Computed values

orthorhombic Mo2BC (Cmcm, no. 63) by HSE06+D3 -> energy of formation -0.32 eV/atom
orthorhombic Cu5Fe (Cmmm, no. 65) by PBEsol -> energy of formation 0.13 eV/atom
orthorhombic La2NI2F (Ibam, no. 72) by r²SCAN+rVV10 -> energy of formation -2.56 eV/atom
monoclinic NaTi2Ta2N5 (C2/m, no. 12) by PBEsol -> energy of formation -1.37 eV/atom
orthorhombic AgAlTe2 (Amm2, no. 38) by OFR2 (remark: doubtful: it includes the strain energy of another functional's geometry) -> energy of formation -0.27 eV/atom
orthorhombic Mg2LaScMn4Al2 (C222, no. 21) by PET-OMat-S (machine-learned potential) -> energy of formation 0.14 eV/atom
tetragonal MnV2F6 (P42/mnm, no. 136) by r²SCAN+U -> energy of formation -2.98 eV/atom
rhombohedral AuAlS2 (R-3m, no. 166) by PET-OMat-S+D3(BJ) (machine-learned potential) -> energy of formation -0.82 eV/atom